First-principles data

tetragonal Rh$_6$CoNiAl$_8$ (I4/mmm) / HSE06 hybrid DFT / volume per atom 12.7 Å3/atom
tetragonal SnO$_2$ (100) with an anti-Ruddlesden–Popper Ca$_4$Bi$_2$O (001) overlayer / r²SCAN+rVV10 with HSE06 band edges / valence band discontinuity ΔE$_v$ (positive if higher in Ca$_4$Bi$_2$O) 3.39 eV / conduction band discontinuity ΔE$_c$ (positive if higher in Ca$_4$Bi$_2$O) 1.46 eV